Calculated properties

| Crystal | Space group | Case | Method | Remark | Result | experiment |
|---|---|---|---|---|---|---|
| Bi$_{3}$In$_{5}$S$_{12}$ | C2/m, no. 12 | Pb-on-Bi substitution, site 4i at 0.45 0 0.29, in the growth that favours it most | r2SCAN with HSE06 band edges | - | formation energy at the VBM for charge state +1 0.81 eV; formation energy at the VBM for charge state -1 1.09 eV | - |
| Li$_{3}$TeI | P2$_{1}$/m, no. 11 | - | r2SCAN+rVV10 | - | hull distance 37 meV atom⁻¹; cohesive energy per atom 2.98 eV per atom; density 3.39 g/cm³; SOC-corrected formation energy -1.205 eV per atom | - |
| MgCu$_{2}$SnS$_{4}$ | P-42m, no. 111 | - | HSE06 | - | calculated direct gap E$_{g}$,dir 1.411 eV; hole effective mass (harmonic mean over directions) 0.512 m_e | MgCu2SnS4 (I-42m): band gap 1.6 eV |
| Mg2Pd5Ag2Au3 | C2/m | - | r²SCAN | - | density 11.91 g/cm³; average nearest-neighbour interatomic distance 2.790 Å; lattice parameter along the a axis 12.04 Å; lattice constant b 4.046 Å; c lattice constant 8.888 Å; β (conventional cell) 116.6 deg | - |
| Y$_{2}$Ag$_{4}$Zn$_{3}$ | Fmmm, no. 69 | - | r²SCAN | - | mean Bader atomic volume of yttrium 15.8 Å³; mean Bader atomic volume of silver 21.2 Å³; mean Bader atomic volume of zinc 16.8 Å³ | - |
| ordered Sc$_{2}$CTe$_{0.5}$S$_{0.5}$ | P-6m2, no. 187 | - | r²SCAN | - | magnitude of e²qQ/h at the S site 2.40 MHz; highest nuclear quadrupole resonance frequency of sulfur 1.20 MHz | - |
| MgPSe$_{3}$ (0001) (R-3)/GaSb (110) (F-43m) interface | - | - | r2SCAN+rVV10 | - | separation work 0.19 J m⁻²; shortest interfacial contact distance 3.78 Å; interface dipole -0.07 eV | - |
| Ti$_{3}$CSe | Cmcm, no. 63 | - | r²SCAN | - | number of 3d electrons per titanium atom in filled states 3.0; band center ε_3d − E$_{F}$ of occupied Ti states -2.40 eV; number of 2p electrons per carbon atom in filled states 3.4; band center ε_2p − E$_{F}$ of occupied C states -3.75 eV; number of 4p electrons per selenium atom in filled states 4.5; band center ε_4p − E$_{F}$ of occupied Se states -5.86 eV | - |
| AgAu$_{2}$Sn$_{6}$ | C2/m, no. 12 | - | r²SCAN | - | ω$_{p}$ 4.17 eV; Fermi velocity v$_{F}$ (rms) 7.57 ×10⁵ m/s; product of resistivity and mean free path 22.3 ×10⁻¹⁶ Ω m²; minimum plasma frequency 3.55 eV; ω$_{p}$,max 4.72 eV; resistivity scaling figure of merit ρλ for the best axis 18.4 ×10⁻¹⁶ Ω m² | - |
| C$_{16}$H$_{12}$N$_{2}$O$_{5}$Zn | P2$_{1}$, no. 4 | - | r2SCAN+rVV10 | - | number of 2p electrons per carbon atom in filled states 2.7; carbon 2p band centre (filled states only, valence band top at zero) -5.00 eV; number of 2p electrons per oxygen atom in filled states 4.8; oxygen 2p band centre (filled states only, valence band top at zero) -3.09 eV | - |
| (110)-oriented Mo$_{4}$Cr surface | I4/m, no. 87 | 14.6 Å film | HISS | doubtful: it includes the strain energy of another functional's geometry | surface energy σ 3.85 J m⁻² | - |
| defect chalcopyrite ZnGa$_{2}$Se$_{4}$ | - | - | HSE06 | - | calculated band-gap energy 2.57 eV | band gap 2.2 eV (defect chalcopyrite, 298 K, approximate) |
| amorphous As26Si20S54 | - | - | r2SCAN+D3 | a learned potential made the glass | energy of formation per atom -0.383 eV per atom | - |
| Nb$_{2}$VB$_{4}$ | Immm, no. 71 | - | r²SCAN | - | L* (CIELAB colour) 77; CIELAB a* (+ red, − green) -2; b* 1; chroma C* 3 | - |
| Cs$_{2}$KCoCl$_{6}$ | Immm, no. 71 | - | r2SCAN+U+rVV10 | - | 1D u$_{rms}$(Cs) at 0 K 0.055 Å; 1D u$_{rms}$(K) at 0 K 0.058 Å; 1D u$_{rms}$(Co) at 0 K 0.047 Å; 1D u$_{rms}$(Cl) at 0 K 0.072 Å | - |
| CsKPH | P3m1, no. 156 | - | r²SCAN | - | bandgap (r2SCAN, SOC not included) 1.65 eV | - |
| Y$_{2}$MnAgC | P4/mmm, no. 123 | - | r²SCAN | - | max. atomic-sphere spin moment m$_{s}$ 3.00 μ_B | - |
| AgGaSe$_{2}$ | P-4m2, no. 115 | - | r2SCAN+rVV10 and r2SCAN | - | maximum longitudinal piezoelectric stress coefficient 0.14 C m⁻²; piezoelectric coefficient d$_{33}$ maximized over crystal orientation 3.4 pC/N; magnitude of the hydrostatic piezoelectric coefficient d$_{h}$ 0.0 pC/N; maximum longitudinal piezoelectric voltage coefficient g$_{33}$* 34.8 mV m/N; largest squared thickness coupling factor 0.2 %; maximum effective transverse piezoelectric coefficient e$_{31}$,f 0.17 C m⁻² | - |
| Hf2CrIn | Cmmm | - | LDA (VWN) | - | calculated band-gap energy 0.00 eV | - |
| ordered Na$_{1.5}$Li$_{0.5}$TiF$_{6}$ | P-42$_{1}$c, no. 114 | - | r²SCAN | - | m$_{e}$*[001] 49 m_e | - |
| γ-H$_{4}$NBr | P4/nmm, no. 129 | atomically thin sheet, 2 layers | PET-OMat-S+D3(BJ) (machine-learned potential) | - | energy of cleavage 0.32 J m⁻² | - |
| ZrP$_{2}$S$_{6}$ | P4$_{2}$/m, no. 84 | at 600 K | r²SCAN | - | a-axis lattice thermal conductivity of a single 100 nm grain 0.79 W/(m K); lattice thermal conductivity along the b axis within a single 100 nm grain 0.79 W/(m K); c-axis κ$_{ph}$ within one 100 nm crystallite 0.90 W/(m K) | - |
| Ni2Co3Cu3Al8 | Amm2 | - | r²SCAN | - | E$_{f}$ -0.46 eV per atom | - |
| Nd$_{2}$NiB$_{10}$ | Pbam, no. 55 | - | r²SCAN | - | Im ε$_{inter}$ at ħω = 0.5 eV 38; Im ε$_{inter}$ at ħω = 0.75 eV 26; Im ε$_{inter}$ at ħω = 1 eV 19; Im ε$_{inter}$ at ħω = 1.25 eV 13; Im ε$_{inter}$ at ħω = 1.5 eV 11; Im ε$_{inter}$ at ħω = 2 eV 14 | - |
| FeSe$_{2}$O$_{5}$ | C2/c, no. 15 | - | r2SCAN+U | - | magnetic moment per atom 0.00 μB per atom | - |
| (110)-oriented MnCo$_{4}$Al$_{5}$ surface | P4/mmm, no. 123 | 8.0 Å film | PBEsol | - | average nearest-neighbour interatomic distance 2.416 Å; slab thickness between the outermost nuclei 6.230 Å; smallest interatomic separation 2.377 Å | - |
| Hg$_{2}$MgSSe$_{2}$ | P3m1, no. 156 | - | PBEsol | - | E$_{f}$ -0.56 eV per atom | - |
| a-ZrO$_{2}$ with a Cu$_{3}$Bi overlayer | - | - | r²SCAN | a learned potential made the glass | metal work function after separation from the dielectric 4.121 eV; unrelaxed interfacial separation energy per unit area 0.249 J m⁻² | - |
| ordered Ga$_{0.25}$Al$_{0.75}$As | P-43m, no. 215 | Al vacancy | HSE06 | - | (3+/+) CTL above the VBM 0.45 eV; (3+/+) CTL below the CBM 1.45 eV; (+/−) CTL above the VBM 0.82 eV; (+/−) CTL below the CBM 1.08 eV; (−/2−) CTL above the VBM 0.91 eV; (−/2−) CTL below the CBM 0.99 eV | - |
| Ca$_{2}$Pd$_{3}$Sn$_{2}$ | C2/m, no. 12 | - | r²SCAN | - | bare Drude plasma energy 3.79 eV; minimum unscreened plasma energy over polarizations 2.83 eV; lowest plasmon frequency 11.92 eV; LSPR quality factor −ε′/ε″ (λ = 633 nm) 0.40; α$_{s}$ (opaque sample) 41 %; visible light transmission (VLT) through a 10 nm film 36 % | - |
| Bi$_{6}$RhThO$_{8}$(NO$_{3}$)$_{8}$ | Cm, no. 8 | - | HSE06 | - | calculated band-gap energy 3.33 eV | - |
| ordered Sr$_{0.5}$Ca$_{0.5}$Si$_{2}$ | P-3m1, no. 164 | - | r²SCAN | - | main component V$_{zz}$ of the EFG tensor at Sr 1.39 ×10²¹ V/m²; asymmetry parameter of the electric field gradient at Sr 0.00; magnitude of e²qQ/h at the Sr site 10.2 MHz; highest nuclear quadrupole resonance frequency of strontium 1.71 MHz; main component V$_{zz}$ of the EFG tensor at Ca 1.25 ×10²¹ V/m²; asymmetry parameter of the electric field gradient at Ca 0.00 | - |